DFT results

Q: What does r²SCAN give for HfZr₂NiRh₂In₃ in Amm2, #38?
A: The density of states at the Fermi level is 0.41 per eV per atom.

Task: estimate the r²SCAN result for Na₂LiGaAs₂ in Cmce, #64 (at 300 K).
Answer: cutoff frequency for 50% of the phonon heat transport 53 1/cm and cutoff frequency for 90% of the phonon heat transport 103 1/cm

Q: What does r2SCAN+rVV10 give for Sr₈PdZn₂ in C2/m, #12?
A: The cohesive energy of the solid is 2.24 eV/atom and the volumetric mass density is 3.21 g/cm³.

Task: estimate the r²SCAN result for CaScAu₂ in P4/mmm, #123.
Answer: density of states at the Fermi level 0.67 per eV per atom

Q: What does HSE06 give for Ba₃SrZn₂As₂Sb₂ in Pm, #6?
A: The avg. distance from Ba to its 2 NNs is 3.194 Å and the avg. distance from Sr to its 2 NNs is 3.078 Å.

Task: estimate the r2SCAN+U result for Ba2CoTeO6 in Fm-3m.
Answer: shear modulus of elasticity 67.0 GPa, elastic modulus (E) 172 GPa, Poisson coefficient 0.28, volumetric mass density 6.82 g/cm³, bulk modulus under hydrostatic loading 132 GPa and A_U 0.71

Q: What does r²SCAN give for Y2PdGa6 in Fm-3m (remark: metallic, and in good metals electrons carry most of the heat)?
A: The bulk modulus divided by modulus of rigidity is 2.24, the longitudinal speed of sound is 4.59 km s⁻¹, the transverse acoustic velocity is 2.43 km s⁻¹, the Debye sound velocity v_D is 2.71 km s⁻¹, the Θ_D is 305 K and the κ_min is 0.75 W m-1 K-1.

Q: What does r²SCAN give for HfZr₂CoRh₂Al₃ in Amm2, #38?
A: The Rh 4d PDOS per atom integrated over occupied states is 8.3, the occupied Rh 4d band center relative to the Fermi level is -3.14 eV, the Al 3p PDOS per atom integrated over occupied states is 2.3 and the occupied Al 3p band center relative to the Fermi level is -3.02 eV.